First-principles data

cubic Pu3F8 (Pm-3m, #221) by r²SCAN+U => states at the Fermi level 0.75 per eV per atom
orthorhombic BaAg2InSn (Imm2, #44) by r²SCAN => volume 27.2 Å³/atom
tetragonal Ca2Ir2GeSi (P4mm, #99) by r²SCAN => interband ε2 (3 eV) 7.8, interband ε2 (5 eV) 6.6
tetragonal RbKPdH2 (I4mm, #107) by r²SCAN => nearest neighbours (Pd–H) 1.68 Å, nearest neighbours (Rb–H) 2.86 Å, nearest neighbours (K–H) 2.92 Å
monoclinic K3GeTe3 (C2/c, #15) by r²SCAN+rVV10 => density 3.70 g/cm³, energy above competing phases -48 meV/atom, cohesive energy 3.00 eV/atom
trigonal triniobium octachloride (P-3m1, #164) by r²SCAN+rVV10 => electrons per atom (filled shells, Nb 4d) 3.7, band centre from the valence band top (filled shells, Nb 4d) -3.38 eV, electrons per atom (filled shells, Cl 3p) 5.3, band centre from the valence band top (filled shells, Cl 3p) -5.01 eV
tetragonal Nb2VIn (P4/mmm, #123) by r²SCAN => mean interband ε2 from 800 to 2500 nm 35
TlBiS2(0001) on top of InP(111)A, coincidence cell 2 by r²SCAN+rVV10 => work of separation 0.412 J/m², shortest distance across 2.74 Å, interface dipole -0.587 eV